First-principles data

According to PET-OMAD-S (machine-learned potential), rock-salt YSe (space group Fm-3m) has a polycrystalline longitudinal elastic wave velocity vl of 4.246 km/s, a transverse sound velocity vt of the polycrystalline aggregate of 1.996 km/s and a Debye temperature from elastic constants of 235.1 K. According to PET-OMAD-S (machine-learned potential), ScPd3 (space group Pm-3m) (on the lattice of YPd3) has a polycrystalline longitudinal elastic wave velocity vl of 4.327 km/s, a transverse sound velocity vt of the polycrystalline aggregate of 2.281 km/s and a Debye temperature from elastic constants of 297.2 K. According to PBEsol, GaAlN2 (space group R3m) (-0.8% biaxial strain in the (0001) plane) has a polycrystalline longitudinal elastic wave velocity vl of 8.601 km/s, a transverse sound velocity vt of the polycrystalline aggregate of 4.824 km/s and a Debye temperature from elastic constants of 722.9 K. At the PBEsol level, BaPbW2O8 (space group I-4) shows a polycrystalline longitudinal elastic wave velocity vl of 3.667 km/s, a transverse sound velocity vt of the polycrystalline aggregate of 1.784 km/s and a Debye temperature from elastic constants of 238.8 K. At the PET-OMAD-S (machine-learned potential) level, LiMgPtSn (space group F-43m) shows a polycrystalline longitudinal elastic wave velocity vl of 4.052 km/s, a transverse sound velocity vt of the polycrystalline aggregate of 2.122 km/s and a Debye temperature from elastic constants of 277.6 K. Experimentally, BaSnO3 (Pm-3m) has a longitudinal speed of sound of 6373 m/s (cubic, ceramic, ultrasonic pulse-echo), a transverse speed of sound of 3333 m/s (cubic perovskite) and a Debye temperature of 522 K (cubic, ceramic, from elastic constants). At the PBEsol level, cubic perovskite BaSnO3 shows a polycrystalline longitudinal elastic wave velocity vl of 6.234 km/s, a transverse sound velocity vt of the polycrystalline aggregate of 3.678 km/s and a Debye temperature from elastic constants of 502.6 K. At the PBEsol level, LaSn2Pb (space group P4/mmm) shows a polycrystalline longitudinal elastic wave velocity vl of 3.351 km/s, a transverse sound velocity vt of the polycrystalline aggregate of 1.817 km/s and a Debye temperature from elastic constants of 200.2 K. At the PET-OMAD-S (machine-learned potential) level, half-Heusler ScPtSb (space group F-43m) shows a polycrystalline longitudinal elastic wave velocity vl of 4.353 km/s, a transverse sound velocity vt of the polycrystalline aggregate of 2.359 km/s and a Debye temperature from elastic constants of 284.3 K. When unstrained SiC (3C, F-43m) is measured, the Debye temperature is 1200 K (300 K). When unstrained SiC (phase not stated) is measured, the longitudinal speed of sound is 13.06 km/s and the transverse speed of sound is 7700 m/s (ceramic, hot-pressed). According to PBEsol, 2H-SiC (-0.8% biaxial strain in the (11-20) plane) has a polycrystalline longitudinal elastic wave velocity vl of 12.17 km/s, a transverse sound velocity vt of the polycrystalline aggregate of 7.559 km/s and a Debye temperature from elastic constants of 1144 K. At the LDA level, Ti2VB6 (space group R-3m) shows a polycrystalline longitudinal elastic wave velocity vl of 11.49 km/s, a transverse sound velocity vt of the polycrystalline aggregate of 7.411 km/s and a Debye temperature from elastic constants of 1213 K. As measured, CsI (Pm-3m) has a longitudinal speed of sound of 2.212 km/s (CsCl structure, polycrystal, derived from elastic constants and density, VRH average), a transverse speed of sound of 1.267 km/s (CsCl structure, polycrystal, derived from elastic constants and density, VRH average) and a Debye temperature of 114 K (from elastic constants). At the PBE level, CsCl-type CsI shows a polycrystalline longitudinal elastic wave velocity vl of 2.361 km/s, a transverse sound velocity vt of the polycrystalline aggregate of 1.329 km/s and a Debye temperature from elastic constants of 121.4 K. At the PBEsol level, Mg4Ag4Sb3As (space group P-43m) shows a polycrystalline longitudinal elastic wave velocity vl of 3.891 km/s, a transverse sound velocity vt of the polycrystalline aggregate of 1.698 km/s and a Debye temperature from elastic constants of 204.0 K. At the PET-OMAD-S (machine-learned potential) level, pyrite-type PtP2 shows a polycrystalline longitudinal elastic wave velocity vl of 5.727 km/s, a transverse sound velocity vt of the polycrystalline aggregate of 3.271 km/s and a Debye temperature from elastic constants of 435.1 K. At the PET-MAD-S 1.6 (machine-learned potential) level, AuCuIn (space group F-43m) (on the lattice of AuAgIn) shows a polycrystalline longitudinal elastic wave velocity vl of 2.375 km/s, a transverse sound velocity vt of the polycrystalline aggregate of 0.259 km/s and a Debye temperature from elastic constants of 31.39 K. At the PBEsol level, InBN2 (space group P-4m2) (+1% biaxial strain in the (110) plane) shows a polycrystalline longitudinal elastic wave velocity vl of 7.527 km/s, a transverse sound velocity vt of the polycrystalline aggregate of 4.216 km/s and a Debye temperature from elastic constants of 649.2 K. In the lab, unstrained LaSe (NaCl type, Fm-3m) shows a Debye temperature of 231 K (calorimetric, from specific heat at helium temperatures). According to MACE-MPA-0 (machine-learned potential), LaSe (space group Fm-3m) (on the lattice of LaSb) has a polycrystalline longitudinal elastic wave velocity vl of 3.099 km/s, a transverse sound velocity vt of the polycrystalline aggregate of 1.893 km/s and a Debye temperature from elastic constants of 189.6 K. At the PBEsol level, Al4SbP3 (space group P-43m) shows a polycrystalline longitudinal elastic wave velocity vl of 6.593 km/s, a transverse sound velocity vt of the polycrystalline aggregate of 3.679 km/s and a Debye temperature from elastic constants of 432.8 K. At the PBEsol level, AlBP2 (space group R3m) (-1% biaxial strain in the (11-20) plane) shows a polycrystalline longitudinal elastic wave velocity vl of 8.919 km/s, a transverse sound velocity vt of the polycrystalline aggregate of 5.226 km/s and a Debye temperature from elastic constants of 690.8 K. When KI (Fm-3m) is measured, the longitudinal speed of sound is 2.496 km/s (NaCl structure, polycrystal, derived from elastic constants and density, VRH average), the transverse speed of sound is 1.387 km/s (rock salt, single crystal, 298 K, Hill average of single-crystal constants, ultrasonic pulse) and the Debye temperature is 132 K (rocksalt, calorimetric, low-temperature limit). At the PET-OMAD-S (machine-learned potential) level, KI (space group Fm-3m) shows a polycrystalline longitudinal elastic wave velocity vl of 2.464 km/s, a transverse sound velocity vt of the polycrystalline aggregate of 1.300 km/s and a Debye temperature from elastic constants of 123.5 K. At the r2SCAN level, NbTaMo2 (space group Cmmm) shows a polycrystalline longitudinal elastic wave velocity vl of 5.291 km/s, a transverse sound velocity vt of the polycrystalline aggregate of 2.490 km/s and a Debye temperature from elastic constants of 326.7 K. As measured, LiH (Fm-3m) has a longitudinal speed of sound of 10.67 km/s (polycrystal, 298 K, 6Li isotope, ultrasound), a transverse speed of sound of 7.18 km/s (polycrystal, 298 K, 6Li isotope, ultrasound) and a Debye temperature of 1190 K (calorimetric, 7Li isotope, low-temperature value). At the PBEsol level, LiH (space group Fm-3m) shows a polycrystalline longitudinal elastic wave velocity vl of 10.78 km/s, a transverse sound velocity vt of the polycrystalline aggregate of 7.323 km/s and a Debye temperature from elastic constants of 1196 K. Experiment gives PbSe (Fm-3m) at ambient pressure a longitudinal speed of sound of 3200 m/s, or 3.2 km/s (300 K, ultrasonic pulse-echo) and a transverse speed of sound of 1750 m/s (300 K, ultrasonic pulse-echo). Experiment gives PbSe (cubic, Fm-3m) at ambient pressure a Debye temperature of 138 K (single crystal). According to PBEsol, clausthalite (PbSe) (at 6 GPa) has a polycrystalline longitudinal elastic wave velocity vl of 3.723 km/s, a transverse sound velocity vt of the polycrystalline aggregate of 1.970 km/s and a Debye temperature from elastic constants of 221.6 K. At the PET-OMat-S (machine-learned potential) level, Si3NbN4 (space group Pm-3m) shows a polycrystalline longitudinal elastic wave velocity vl of 7.276 km/s, a transverse sound velocity vt of the polycrystalline aggregate of 3.559 km/s and a Debye temperature from elastic constants of 549.0 K. At the PBEsol level, PtAuCu6 (space group Fm-3m) shows a polycrystalline longitudinal elastic wave velocity vl of 4.668 km/s, a transverse sound velocity vt of the polycrystalline aggregate of 2.344 km/s and a Debye temperature from elastic constants of 336.7 K.